Simulation summary

## ZrHf2Mg3N6 (C2/m), (111)-oriented surface, MgHfN2 termination above MgZrN2, from the bulk band edges
HSE results
surface ionization energy: 4.84 eV

## LiNaRb2Br4 (P4mm)
HSE results
density: 3.112 g/cc
mean NN distance: 2.857 angstrom
cell parameter a: 5.211 angstrom
lattice parameter c: 10.23 angstrom
mean bond length at the Li site for 5-fold coordination: 2.665 angstrom
mean bond length at the Na site for 5-fold coordination: 2.825 angstrom

## V3NbO10 (P2_1)
r²SCAN+U results
K0: 31 GPa

## YTaON2 (P-1)
r²SCAN results
average atomic basin volume of yttrium from Bader analysis: 12.6 Å³
average atomic basin volume of tantalum from Bader analysis: 9.5 Å³
average atomic basin volume of oxygen from Bader analysis: 12.4 Å³
average atomic basin volume of nitrogen from Bader analysis: 13.6 Å³

## Ag2HgGeSe2S2 (C2)
r²SCAN+rVV10 results
remark: has imaginary modes
wavenumber of the most imaginary phonon mode: -8 cm-1
max. phonon frequency: 394 cm-1
maximum longitudinal phonon frequency at the Gamma point: 394 cm-1

## A15 V3Si, -3% uniaxial strain along [110]
PET-MAD-S 1.6 (machine-learned potential) results
minimum optical phonon frequency ω_min at the Γ point (imaginary modes negative): 173.1 cm-1

## CrInF6 (C2/m)
r²SCAN+U+rVV10 results
C46: 6.6 GPa

## GeSbTe3 (Pc)
HSE results
formation energy: -0.08 eV per atom

## Pt2BaP (I4_1/amd)
r²SCAN+rVV10 results
dNN(Pt–P): 2.30 angstrom
dNN(Ba–Pt): 3.48 angstrom

## Mg2CdTi (P4/mmm)
HSE results
remark: doubtful: differences from other cells or methods may come from unequal k-meshes, smearings or other settings
K0: 65 GPa

## Mg2Ba2GeSi (P4mm)
r²SCAN results
DOS at EF: 0.081 per eV per atom

## AlAu3Sc (C2/m)
r²SCAN results
hyperbolic bandwidth: 0.00 eV
average imaginary part of the interband relative permittivity (800–2500 nm): 32

## As2TeSe2 (R-3m)
r²SCAN+rVV10 results
density: 5.86 g/cc
E_hull (compound itself excluded from the hull): 70 meV per atom
cohesion energy: 2.82 eV per atom

## Li3NaO4 (P1), P1 order
SevenNet-0+D3(BJ) (machine-learned potential) results
Hill-averaged shear modulus GH: 24.46 GPa
Hill-averaged Young's modulus: 64.61 GPa
maximum phonon frequency at Γ (simulation cell): 907.5 cm-1
Poisson's ratio (Hill): 0.321
vL (polycrystal): 6.415 km s⁻¹
transverse elastic wave velocity in the polycrystal: 3.295 km s⁻¹

## SrGaAsO (P63mc), holes
HSE06 + SOC results
maximum PF/τ at 300 K with a Seebeck coefficient of at least 100 μV/K in magnitude: 3.9 ×10¹⁰ W/(m K² s)
maximum PF/τ at 600 K with a Seebeck coefficient of at least 100 μV/K in magnitude: 21 ×10¹⁰ W/(m K² s)

## NaTl3V2Cl9 (C2/m)
r²SCAN+U+rVV10 results
Fermi-level density of states g(EF) in the presence of SOC: 0.23 per eV per atom

## Sc2SbS (R-3m), Te substituting for S, 1 in 7
GGA-PBEsol results
energy of substitution: 1.66 eV

## SnZr2B (R-3m)
PBEsol+SOC results
density of electronic states g(E) within roughly 0.2 eV on either side of the Fermi level: 0.310 states/eV per atom

## BaBeO2 (Cmce)
r²SCAN results
density: 5.68 g/cc
E_hull (compound itself excluded from the hull): -7 meV per atom
cohesion energy: 5.78 eV per atom

## AuTeSe4 (C2/m)
r²SCAN+rVV10 results
remark: elastically unstable
C46: 9.5 GPa

## Zr3GeO8 (001) deposited on BaGeF6 (10-10)
r²SCAN+rVV10 with HSE06 band edges results
band offset VBM(Zr3GeO8) − VBM(BaGeF6): 2.53 eV
band offset CBM(Zr3GeO8) − CBM(BaGeF6): -0.31 eV

## Ag3CsCl6 (P1)
r²SCAN+rVV10 results
DOS at EF: 0.090 per eV per atom

## BiSeO (I4/mmm), +2% uniaxial strain along [001], other dimensions held
PBEsol+D3 results
E_strain: 3.071 meV per atom
uniaxial stress σ (positive in tension): 2.378 GPa

## B2 BaTe
r²SCAN results
cell parameter a: 4.242 angstrom
density: 5.763 g/cc
mean NN distance: 3.674 angstrom
smallest first-neighbour distance of tellurium: 3.674 angstrom
maximum first-shell bond length around tellurium: 3.674 angstrom
experiment: BaTe (phase not stated): density = 5.13 g/cm³ (cubic)